Al1 Li1 Lu2 (Fm-3m) by r²SCAN → volume of the conventional unit cell (Z = 4) 356.6 Å³, volume per atom 22.29 Å³
RbIrS2 (P-3m1) by MACE-MPA-0+D3(BJ) (machine-learned potential) → unit cell volume (Z = 1) 84.66 Å³
Ba2 Cr1 Ni1 O6 (P4/mmm) by PET-OMat-S (machine-learned potential) (remark: doubtful: it relaxed to a cell whose proportions differ from the given one's by over 8%) → volume of the conventional unit cell 130.6 Å³, number of formula units Z 1, volume per atom 13.06 Å³
Ba1 O3 Si1 (Amm2) by AM05 → unit-cell volume (Z = 2) 132.8 Å³, volume per atom 13.28 Å³
Ba2PdSi (R3m) by r²SCAN → cell volume V (hexagonal axes, Z = 3) 459.1 Å³, volume per atom 38.26 Å³
KBiF6 (P42/mcm) by r²SCAN → volume of the conventional unit cell (16 atoms) 281.0 Å³
AlB2-type YB$_2$ by r²SCAN → volume of the conventional unit cell (3 atoms) 36.43 Å³
Cu1 Ni3 Pd1 (Cmcm) by r²SCAN → volume of the conventional unit cell (Z = 4) 233.1 Å³